DFT results

| Formula | Symmetry | System | Theory | Remark | Result |
|---|---|---|---|---|---|
| alpha-KB3H8 | - | - | r²SCAN | - | m_e* 1.50 m_0 |
| YNb2Al4 | I4/mmm, No. 139 | - | PBEsol | - | min. optical phonon freq. at Γ (imag. as negative) 130.0 1/cm; basal-plane ρ_e-ph at 300 K 36.70 μΩ·cm; phonon contribution to the c-axis resistivity at 300 K 24.80 μΩ·cm; total EPC strength λ 0.484; mean free path of electrons at 300 K 6.443 nm |
| a-O63.64La18.18Si18.18 | - | P on the Si site (PSi), site average, Fermi energy at the valence band edge, referenced to orthorhombic black P and elemental Si | r²SCAN | the same calculation in HSE06 failed its lab check; a learned potential made the glass | formation energy of the defect with charge +1 -0.81 eV; formation energy of the defect with charge 0 3.22 eV; formation energy of the defect with charge -1 6.34 eV |
| NaVCl4 | C2/c, No. 15 | - | r²SCAN+U+rVV10 | - | average Bader volume of Na 8.9 Å3; average Bader volume of V 9.4 Å3; average Bader volume of Cl 30.8 Å3 |
| Nd3TiSb5 | P63/mcm | - | r²SCAN+rVV10 | - | ε_2 at 3 eV excluding the intraband (Drude) term 16; ε_2 at 5 eV excluding the intraband (Drude) term 11 |
| Zr2Ta2CoIrSi4 | C222 | - | MACE-MPA-0 (machine-learned potential) | - | average volume per atom 16.3 A^3/atom |
| Pu3I3Cl5 | P-62m | - | r²SCAN+U | - | nearest-neighbour bond length d(Pu–Cl) 2.82 Å; nearest-neighbour bond length d(Pu–I) 3.12 Å |
| Ba3Dy4O9 | R32, No. 155 | - | r²SCAN | - | nonlinear optical Miller delta δ_M 0.012 pm/V |
| Pr3UO6Cl3 | P63/m | - | r²SCAN | - | nearest-neighbour bond length d(U–O) 2.09 Å; nearest-neighbour bond length d(Pr–O) 2.43 Å; nearest-neighbour bond length d(Pr–Cl) 3.02 Å |
| BaTm2NiO5 | Immm | - | r²SCAN+U | - | total magnetic moment μ_tot excluding 4f electrons 0.00 μB per formula unit |
| Sr2CdZnO2Se2 | P3m1, No. 156 | - | BLYP | - | formation energy -1.99 eV atom⁻¹ |
| InBiS2 | C2/m, No. 12 | - | SevenNet-0 (machine-learned potential) | - | Voigt–Reuss–Hill shear modulus 9.83 GPa; VRH-averaged elastic modulus E 27.41 GPa; VRH Poisson's ratio 0.394; polycrystalline longitudinal sound velocity 3.080 km s⁻¹; polycrystalline transverse sound velocity 1.290 km s⁻¹; θ_D from the mean sound velocity 144.4 K |
| Y2Hf2N3 | R-3m | - | r²SCAN | - | weighted surface energy of the Wulff shape 1.19 J m-2; flatness of the Wulff polyhedron 1.23; elongation of the Wulff shape 1; E_f of a 5 nm nanoparticle -1.451 eV atom⁻¹ |
| C14H10Cl4FeO2S7 | P-1, No. 2 | - | r²SCAN+rVV10 | - | formation energy -0.16 eV atom⁻¹ |
| Y5Si4(010) | Pnma, No. 62 | top layer Si, then Y | r²SCAN | - | isotropic surface stress f (tensile positive) 0.3 N/m |
| KLiU2S5 | I4/mcm, No. 140 | - | r²SCAN shifted to the HSE06 gap | - | long-wavelength limit of the optical refractive index n_∞ 2.59; electronic part of the relative permittivity (ε_el) 6.70; refractive index at a wavelength of 589 nm 2.78; Δn (long-wavelength limit) 0.430; Δn at 589 nm 0.437; E_onset (direct absorption, α = 1/μm) 1.96 eV |
| WRu2 | P6_3/mmc, No. 194 | - | r²SCAN | - | electrical resistivity at 300 K 18.8 μΩ·cm |
| scheelite HfGeO4 | - | holes | HSE06+SOC | - | thermoelectric power (TEP) at 300 K with doping of 1e+18 per cubic centimetre 750 μV K⁻¹; thermoelectric power (TEP) at 300 K with doping of 1e+19 per cubic centimetre 552 μV K⁻¹; thermoelectric power (TEP) at 300 K with doping of 1e+20 per cubic centimetre 355 μV K⁻¹; thermoelectric power (TEP) at 300 K with doping of 1e+21 per cubic centimetre 173 μV K⁻¹ |
| Zr2CoAg | P4/mmm | - | r²SCAN+SOC | - | orbital magnetic moment of zirconium with spins along c -0.001 μ_B; orbital magnetic moment of cobalt with spins along c 0.056 μ_B; Co orbital moment for magnetization along the b axis 0.053 μ_B |
| Zn2TiON2 | Cmc21 | (100) surface | r²SCAN+rVV10 | - | surface energy γ 1.44 J m-2 |
| Sr2Pt3AlSi4 | P-4m2, No. 115 | - | r²SCAN | - | formation energy -0.87 eV atom⁻¹ |
| La2CoP | Amm2, No. 38 | - | r²SCAN | - | bulk modulus 56 GPa |
| Ni12IrPt3 | P4/mmm | - | r²SCAN | - | density of electronic states at ε_F 1.26 per eV per atom |
| CuScSnSe3 | Cmcm, No. 63 | - | r²SCAN | - | m_e* 0.58 m_0 |